Calculated properties

[r2SCAN+rVV10] amorphous B0.37C0.27N0.31H0.05 (mass density 2.925 g cm⁻³) (remark: a learned potential made the glass; the glass is under strong stress): harmonic heat capacity at 100 K = 0.0960 J/(g K), harmonic heat capacity at 150 K = 0.243 J/(g K), harmonic heat capacity at 200 K = 0.424 J/(g K), harmonic heat capacity at 250 K = 0.612 J/(g K), harmonic heat capacity at 300 K = 0.794 J/(g K), harmonic heat capacity at 400 K = 1.11 J/(g K)
[r2SCAN+rVV10] amorphous Si0.45N0.55 (mass density 2.714 g cm⁻³) (remark: a learned potential made the glass): harmonic heat capacity at 500 K = 0.969 J/(g K), harmonic heat capacity at 600 K = 1.03 J/(g K)